{"compound": "Sr16ZrGe15O48", "space_group": "Fm-3m", "method": "r2SCAN, harmonic, at constant volume", "C_V(298 K) from r2SCAN harmonic phonons [J/(mol K)]": 1584}